{"formula": "MgCdZnHgSe4", "sg": "Pmm2", "xc": "DFT-PBEsol", "volume of the conventional unit cell [Å³]": 210.4, "number of atoms in the cell": 8}
{"formula": "WB4", "sg": "P6_3/mmc, no. 194", "xc": "RPBE", "volume of the conventional unit cell [Å³]": 84.40, "number of formula units Z": 2, "volume per atom [Å³]": 8.440}
{"formula": "PtSBr2", "sg": "P21/m", "xc": "vdW-DF-C09", "volume of the conventional unit cell [Å³]": 182.4, "number of formula units Z": 2, "volume per atom [Å³]": 22.80}
{"formula": "CuInI3Br", "sg": "P1, no. 1", "xc": "r2SCAN+rVV10", "volume of the conventional unit cell (6 atoms) [Å³]": 213.7}
{"formula": "CsBaAs", "sg": "Pnma, no. 62", "xc": "r2SCAN+rVV10", "volume of the conventional unit cell [Å³]": 483.5, "number of formula units Z": 4}
{"formula": "LaMgGe", "sg": "Pnma, no. 62", "xc": "DFT (r2SCAN)", "volume of the conventional unit cell [Å³]": 299.4, "number of formula units Z": 4}
{"formula": "SiSn", "sg": "Imm2", "xc": "DFT (LDA)", "volume of the conventional unit cell (12 atoms) [Å³]": 313.2, "volume per atom [Å³]": 26.10}
{"formula": "Cd6SeTe5", "sg": "Cmmm, no. 65", "xc": "DFT-PBEsol", "volume of the conventional unit cell (Z = 2) [Å³]": 632.0}